Th2C2Br (C2/m, #12) (treated as non-magnetic) was studied in r2SCAN+rVV10, where its D_calc equals 9.16 g/cm^3, its cohesive energy E_c equals 6.83 eV/atom and its D(E_F) equals 0.172 per eV per atom.
MoPb12S2 (R3m, #160) was studied in r2SCAN+rVV10, where its decomposition energy (negative if stable) equals 45 meV/atom and its D(E_F) equals 0.49 per eV per atom.
Within DFT (PBEsol), Ag3Sb (Cmcm, #63) is found to have a net spin moment of 0.00 μB per atom.
a (1 0 0)-oriented orthorhombic magnesium germanium nitride surface (Pna2_1, #33) (5.5 Å thick film) was studied in DFT-LDA, where its surface IP equals 5.04 eV.
Within r2SCAN+rVV10, disodium tin trioxide (C2/m, #12) is found to have an oxidation potential vs. Na metal of 3.01 V, a reductive stability limit versus sodium metal of 0.31 V, a Na capacity of the first oxidation step of 252 mAh/g, a specific capacity for the first step of reduction by sodium of 252 mAh/g and a voltage window width ΔV (vs. Na) of 2.70 V.
Within DFT (PBE), PuSc2B2 (P-6m2, #187) is found to have a computed band gap E_g of 0.00 eV.
Within HSE06 hybrid DFT, BaYAgTe3 (Cmcm) is found to have a computed minimum direct band gap of 1.68 eV.
Within DFT (PBEsol), antifluorite Rb2S (Fm-3m) (at 4 GPa) is found to have a lowest optical-branch frequency at the BZ center (negative for an imaginary mode) of 101.9 cm^-1, an average ε_∞ of 3.413, a direction-averaged n(0) of 1.847 and a linear birefringence (e-ray index minus o-ray index) of 0.000.
YNi2BP2 (I4/mmm, #139) was studied in r2SCAN meta-GGA, where its net spin moment equals 0.00 μB per atom.
Within r2SCAN+rVV10, Zr2SnC MAX phase (P63/mmc) is found to have a signed spin polarisation of the current (majority +, minority −) of 0.0 %, a root mean square Fermi velocity of 6.51 10⁵ m/s, an ω_p,min over all directions of 3.35 eV, a ρλ figure of merit of 15.0 10⁻¹⁶ Ω m², a product of bulk resistivity and mean free path along the most favourable axis of 12.3 10⁻¹⁶ Ω m² and a (ρλ)_max (worst axis) of 26.5 10⁻¹⁶ Ω m².
Within HSE06 hybrid DFT, ZrTiF6 (Fm-3m, #225) is found to have a computed minimum direct band gap of 2.19 eV and a D_calc of 2.98 g/cm^3.
Hf2VN3 (P-3m1) was studied in WC (remark: doubtful), where its density of states within about 0.2 eV of the Fermi energy equals 0.483 states/eV per atom.